According to DFT-LDA, cubic C3Hf4N (Pm-3m, #221) has a conventional cell volume of 94.33 Å³ and a number of formula units Z of 1.
According to r2SCAN+rVV10, monoclinic manganese iron oxide Mn2Fe6O11 (C2/m, #12) has a unit cell volume of 404.3 Å³ and a number of atoms in the cell of 38.
At the BEEF-vdW level, cubic Mo-Mn-Ga compound MoMn2Ga (Fm-3m, #225) (remark: doubtful) shows a cell volume (16 atoms) of 224.8 Å³.
At the HSE06+D3 level, cyclohexasulfur (S) shows a volume of the unit cell (hexagonal axes, 18 atoms) of 468.4 Å³.
At the PET-OMAD-S (machine-learned potential) level, AlBMo MAB phase shows a cell volume V (12 atoms) of 137.6 Å³ and a volume per atom of 11.46 Å³.
According to DFT (r2SCAN), NbRuPd2 (P4/mmm) has a unit cell volume (4 atoms) of 59.76 Å³.
According to r2SCAN+rVV10, Hf2TiNiSi4 (Pm) has a unit cell volume (8 atoms) of 120.7 Å³ and a volume per atom of 15.09 Å³.
At the DFT (r2SCAN) level, zinc blende InP shows a unit cell volume (Z = 4) of 205.7 Å³.
At the DFT (r2SCAN) level, tetragonal Ta-Pt compound TaPt (P4/mmm, #123) shows a volume of the conventional unit cell of 32.25 Å³, a number of atoms in the cell of 2 and a volume per atom of 16.13 Å³.
At the DFT (PBE) level, orthorhombic CNb2Si (Pmmn, #59) shows a conventional cell volume of 114.1 Å³, a number of formula units Z of 2 and a volume per atom of 14.26 Å³.
According to SevenNet-l3i5 (machine-learned potential), HgZn7Se7S (Pm) has a volume of the unit cell of 385.6 Å³ and a number of atoms in the cell of 16.
At the DFT-LDA level, monoclinic Pt2S2Se4Ti (Cm, #8) shows a volume of the unit cell (Z = 2) of 349.0 Å³.
According to PET-OMAD-S (machine-learned potential), rhombohedral tantalum niobium carbide Ta2Nb2C3 (R-3m, #166) has a volume of the conventional unit cell (hexagonal axes, 21 atoms) of 256.4 Å³ and a volume per atom of 12.21 Å³.
At the PET-OMat-S (machine-learned potential) level, PbSnSSe (Amm2) shows a unit-cell volume (Z = 2) of 222.7 Å³.
According to DFT (PBEsol), orthorhombic Cd2S2Se3Zn3 (Imm2, #44) has a unit cell volume of 463.2 Å³ and a number of formula units Z of 2.
At the DFT (PBE) level, orthorhombic magnesium nickel phosphide MgNi2P (Pnma, #62) shows a cell volume of 204.8 Å³ and a number of formula units Z of 4.
According to DFT (r2SCAN), cubic nickel aluminum silicide NiAlSi (F-43m, #216) has a cell volume V of 164.5 Å³ and a number of formula units Z of 4.
At the DFT (PBE) level, SbGaAlP3 (Imm2) shows a unit-cell volume of 287.8 Å³, a number of atoms in the cell of 12 and a volume per atom of 23.99 Å³.
At the DFT (r2SCAN) level, tetragonal magnesium silver antimonide MgAg8Sb (P4/m, #83) shows a unit cell volume of 181.5 Å³, a number of atoms in the cell of 10 and a volume per atom of 18.15 Å³.
According to DFT (PBEsol), orthorhombic Ti-Rh-Cu-Ni compound TiRhCu2Ni2 (Imm2, #44) has a cell volume V of 143.8 Å³ and a number of formula units Z of 2.
At the DFT (r2SCAN) level, orthorhombic yttrium silver selenide YAgSe2 (P2_12_12_1, #19) shows a volume of the unit cell of 398.9 Å³ and a number of formula units Z of 4.
According to SG4, tetragonal AsLa4Se7 (P-4m2, #115) has a unit cell volume of 292.9 Å³ and a number of atoms in the cell of 12.
At the PET-OMat-S+D3(BJ) (machine-learned potential) level, 1T-Se2Sn shows a unit cell volume of 77.16 Å³ and a number of formula units Z of 1.
At the DFT (r2SCAN) level, rhombohedral F6GeZr (R3, #146) shows a unit cell volume (hexagonal axes) of 404.9 Å³ and a number of formula units Z of 3.
According to DFT (PBE), trigonal Co-Ni-Pd compound Co3Ni2Pd (P-3m1, #164) has a unit cell volume (Z = 1) of 70.67 Å³.
According to DFT (r2SCAN), hexagonal ReB2 (P63/mmc) has a unit cell volume of 54.68 Å³ and a number of atoms in the cell of 6.
At the DFT (PBEsol) level, SnGe3 (P-6m2) shows a unit cell volume of 205.6 Å³ and a number of formula units Z of 2.
At the r2SCAN+U+rVV10 level, monoclinic bismuth copper oxide Bi3CuO5 (P2_1/m, #11) shows a cell volume of 304.9 Å³, a number of formula units Z of 2 and a volume per atom of 16.94 Å³.
According to DFT (r2SCAN), Mg6Pd8SbAs (P2/m) has a unit-cell volume (16 atoms) of 255.7 Å³ and a volume per atom of 15.98 Å³.
At the DFT (PBEsol) level, orthorhombic osmium gold silicide Os2Au5Si (Pbam, #55) shows a unit cell volume of 251.6 Å³, a number of formula units Z of 2 and a volume per atom of 15.72 Å³.
At the DFT (r2SCAN) level, cubic Mg-Nb-Mn-Ir compound Mg2Nb2MnIr3 (Pn-3m, #224) shows a cell volume V (16 atoms) of 248.8 Å³.
At the r2SCAN+rVV10 level, orthorhombic magnesium manganese oxide Mg3MnO4 (Pmmn, #59) shows a conventional cell volume of 181.6 Å³, a number of atoms in the cell of 16 and a volume per atom of 11.35 Å³.